{"compound": "NiAgIn", "space_group": "Imma", "method": "SevenNet-0 (machine-learned potential)", "E_f [eV/atom]": 0.00}
{"compound": "Rb2CuPu3O12", "space_group": "P-1", "method": "r²SCAN+U", "E_f [eV/atom]": -2.17}
{"compound": "Np3InNa4N8", "space_group": "C2/m, #12", "method": "r2SCAN meta-GGA", "E_f [eV/atom]": -0.86}
{"compound": "Ga5IrSc3", "space_group": "P-62m, #189", "method": "r2SCAN meta-GGA", "E_f [eV/atom]": -0.81}